Computed values

MoO3 (molybdic anhydride) (space group Pc) by r2SCAN+rVV10 shifted to the HSE06 gap => refractive index in the long-wavelength limit 2.42, electronic dielectric constant 5.85, refractive index at a wavelength of 589 nm 2.55, static electronic birefringence 0.279, 589 nm birefringence 0.360, direct absorption onset at α = 1 μm⁻¹ 3.20 eV; vs expt.: MoO3 (Pnma): refractive index 2.3, electronic permittivity 5 (300 K, average over directions)
Cl6Cs2EuRb (space group R-3m) by r2SCAN+rVV10 => formation energy relative to the convex hull 44 meV atom⁻¹, E_coh per atom 3.62 eV atom⁻¹, density 3.12 g/cm³
MgFe2Al9 (space group P6/mmm) by r²SCAN => d ln μ/d ln V of the magnetic moment μ 2.71, B 68.2 GPa
MnP-type nickel monosilicide(100) slab (space group Pnma), top layer Si, then 2 Ni by r²SCAN => WF 4.92 eV; vs expt.: NiSi (Pnma): work function 4.7 eV
BeHgTe2 (space group I-42d), hydrogen in an interstitial position by r2SCAN+rVV10 with HSE06 band edges => 0–0 transition energy for hole capture starting from charge state 0 1.38 eV, E_rel (h⁺ capture at q = 0) 0.42 eV, mean energy of the phonons coupled to hole capture by a centre of charge 0 113 meV, classical barrier for nonradiative hole capture in charge state 0 0.55 eV, vertical emission energy for radiative hole capture by the 0 state 0.96 eV, emission bandwidth at room temperature for hole capture by a center of charge 0 0.52 eV
Au2O16S4Sr (space group C2/c) by r²SCAN => electronic dielectric constant 2.95, ε_ionic 2.64, index of refraction 1.72, optical anisotropy Δn 0.408, normal-incidence reflectivity from ε_∞ 0.070, electronic contribution to the polarizability 34.7 Å³ per formula unit
InGa2P2As (space group P3m1), neutral P vacancy (site 1 of 4), 36-atom cell by HSE06 => theoretical largest energy gap near the Fermi level 0.488 eV, theoretical energy gap between occupied and unoccupied states 0.000 eV
Eu2FH3 (space group P-3m1) by HSE06 => lowest optical phonon frequency at Γ (imaginary shown as negative) 76.56 cm^-1
Pmn21 Cu2MgSiS4(010) on R-3 MgPSe3(0001) by r2SCAN+rVV10 => work of separation 0.264 J m⁻², shortest nearest-neighbour distance across the interface 2.91 angstrom, interface dipole Δ 0.448 eV
MgS2O6F2 (magnesium fluorosulfate) (space group P-3) by r2SCAN+rVV10 => formation energy relative to the convex hull 0.0 meV atom⁻¹, E_coh per atom 4.45 eV atom⁻¹, density 2.58 g/cm³
Ce2Mg4NiPt (space group Pm) by PBEsol+SOC (remark: doubtful: the average over energy may be far from the value at the Fermi level itself, and can even change the other way) => density of states within about 0.4 eV of the Fermi energy 2.302 states/eV per atom
AgAl2Zr2 (space group P4/mbm), neutral antisite silver on the zirconium sublattice, 40 atoms/cell by HSE06 => density of states within about 0.4 eV of the Fermi energy 0.389 states/eV per atom
hexagonal La2O3 (space group P-3m1), vacancy of La next to interstitial H by HSE06 => μ_spin(q = -2) 0 μ_B, μ_spin(q = -4) 0 μ_B
Hf2In3Ti4(100) slab (space group C2/m), thickness t = 6.9 Å by HSE06 => theoretical band-gap energy 0.00 eV
Gd3MnI3 (space group P21/m) by r2SCAN+rVV10 => I 5p electron count per atom (filled states) 5.2, normalized first moment of the occupied I 5p projected density of states about E_F -4.78 eV
GePdS2Se (space group C2/m) by r2SCAN+rVV10 => average on-site harmonic force constant for palladium 190 N/m, average on-site harmonic force constant for germanium 241 N/m, average on-site harmonic force constant for selenium 161 N/m, average on-site harmonic force constant for sulfur 156 N/m
Mg3Pd2Al (space group Fd-3m) by r²SCAN => intensity reflection coefficient at 450 nm 63 %, intensity reflection coefficient at 550 nm 66 %, intensity reflection coefficient at 633 nm 67 %, intensity reflection coefficient at 650 nm 66 %
S4Se2Sn2W (space group P-1), ordered, space group P-1 by rVV10 => formation energy from the elements -0.45 eV atom⁻¹
YNi3Ga2 (space group P6/mmm) by r²SCAN => unscreened Drude plasma energy 5.29 eV, minimum Drude plasma frequency over polarization directions 3.64 eV, lowest plasmon energy 15.69 eV, quasi-static Q_LSPR (−ε_1/ε_2) at 633 nm 0.51, solar absorptance α_s (opaque) 40 %, fraction of daylight transmitted by a 10-nm-thick film 44 %
CaCuO2 (space group Cmmm) by HSE06 => volume per atom 11.8 Å³/atom
MgZr5In6 (space group C2/m) by r²SCAN => zz component of the Mg electric-field-gradient tensor in its principal axis system 1.23 ×10²¹ V/m², η_Q(Mg) 0.28, size of the Mg NMR quadrupolar coupling C_Q 5.92 MHz, maximum magnesium nuclear quadrupole resonance (NQR) frequency 1.75 MHz
K2OsO2(OH)4 (space group I4/mmm) by r²SCAN => K 3p electron count per atom (filled states) 6.0, mean energy of the filled potassium 3p states measured from the valence band edge -12.82 eV, Os 5d electron count per atom (filled states) 5.1, mean energy of the filled osmium 5d states measured from the valence band edge -5.73 eV, O 2p electron count per atom (filled states) 5.0, mean energy of the filled oxygen 2p states measured from the valence band edge -4.07 eV
Ge7P12Sr(11-20) slab (space group R-3), top layer half a plane of SrGe, then P by r²SCAN => offset of the empty surface band minimum below the bulk CBM 0.55 eV, scalar surface stress ½ Tr f (positive if tensile) 0.5 N/m
monoclinic zinc metasilicate pyroxene, calculated at 300 K by r²SCAN => median heat-carrier speed in the most thermally conductive direction 2.5 km/s, median lifetime of heat-carrying phonons along the direction of highest thermal conductivity 1.8 ps